Calculations on CaRhIn4 (space group Pmma) with r2SCAN meta-GGA yield a ħω_p of 3.7 eV, a square root of the mean-square Fermi velocity of 0.78 ×10⁶ m/s, an Allen–Dynes logarithmically averaged phonon energy of 11 meV, an α²F(ω)/ω-weighted RMS phonon energy of 13 meV, a λ⟨(ħω)²⟩ of 36 meV² and a phonon energy ħω where cumulative λ(ω) reaches λ/2 of 11 meV. Calculations on rhombohedral Zr$_3$TiN$_4$ (space group R-3m) with PBEsol with the coupling to phonons yield a Sommerfeld coefficient of 11.03 mJ/(mol K²). With r2SCAN meta-GGA, we obtain for Cu2GaSeS2 (space group Cc) a ΔE$_f$ of -0.54 eV atom⁻¹. With r2SCAN meta-GGA, we obtain for LaBSe3 (space group Pna21) a wavenumber of the most intense infrared band of 702 cm-1, an intensity of the strongest infrared line of 426 km/mol, a total infrared intensity of 1960 km/mol and a highest polar LO phonon frequency of 765 cm-1. With r2SCAN meta-GGA, we obtain for monoclinic Li$_2$AlO(BO$_3$) (space group P2$_1$/c) (at 600 K) a median MFP of heat-carrying phonons of 19 nm, a median heat-carrier speed of 3.9 km s⁻¹ and a median phonon scattering time for heat-carrying modes of 4.2 ps. With r2SCAN meta-GGA, we obtain for monoclinic Hf$_2$ZnGe$_2$ (space group C2/m) a d$_{NN}$(Zn–Ge) of 2.46 Å and a d$_{NN}$(Hf–Ge) of 2.74 Å. With r2SCAN meta-GGA, we obtain for tetragonal TiPt$_2$Al(110) (space group P4/mmm) (4.0 Å film) a N(E) within ~0.2 eV of E$_F$ of 0.710 states/eV per atom. With r2SCAN meta-GGA, we obtain for trigonal V$_2$Mn$_3$Fe$_4$AlSi$_2$ (space group P-3m1) an average volume per atom of 11.0 A^3/atom. With r2SCAN meta-GGA, we obtain for tetragonal CaRhIrAl$_2$ (space group P4/nmm) (remark: metallic, and in good metals electrons carry most of the heat) a bulk modulus divided by modulus of rigidity of 3.18, a speed of longitudinal sound waves of 4.88 km s⁻¹, a transverse elastic wave velocity v$_t$ of 2.30 km s⁻¹, an average sound velocity of 2.59 km s⁻¹, a θ$_{Debye}$ of 294 K and a minimal lattice thermal conductivity (k$_{min}$) of 0.77 W/(m·K). With r2SCAN with HSE06 band edges, we obtain for Cl on O's site in K2TiO3 (space group Cmcm) (site 4c at 0 0.84 0.25) a (1+/0) CTL above the VBM of 3.79 eV, a (1+/0) CTL below the CBM of 1.40 eV, a (0/1−) CTL above the VBM of 5.11 eV and a (0/1−) CTL below the CBM of 0.08 eV. With r2SCAN meta-GGA, we obtain for monoclinic La$_4$MgAl (space group C2/m) an E_above_hull of 44 meV/atom, a cohesive energy per atom of 3.68 eV atom⁻¹ and a ρ of 5.16 g/cm^3. Calculations on rhombohedral CaHfN$_2$ (space group R-3m) with r2SCAN meta-GGA yield an upper limit of the phonon spectrum of 650 cm-1, a phonon band center of 333 cm-1, a T$_D$ derived from the average phonon frequency of 639 K, a maximum phonon gap of 0 cm-1, a zero-point energy of 61.9 meV/atom and a specific heat at constant volume at 298 K of 0.320 J/(g K).